ZnMnTeSe (R3m) by r²SCAN+rVV10 → nearest-neighbour Zn–Se distance 2.45 Å, nearest-neighbour Mn–Se distance 2.54 Å, nearest-neighbour Zn–Te distance 2.61 Å